Calculated properties

According to r²SCAN, YCuSi (space group P-62m) has a cell volume V (9 atoms) of 161.7 Å³.